Simulation summary

Ni$_{10}$LaSr (space group Pmmm, no. 47) by r2SCAN meta-GGA => energy above the ground-state hull 20 meV per atom, cohesive energy 4.46 eV per atom, DOS(E<sub>F</sub>) 0.72 per eV per atom, Sommerfeld parameter γ from the bare DOS at E<sub>F</sub> 20.4 mJ/(mol K²), density 8.01 g/cm3
WTiS<sub>3</sub>Te (space group P3m1, trigonal) by PBEsol+DMFT => Sommerfeld coefficient γ 7.284 mJ/(mol K²)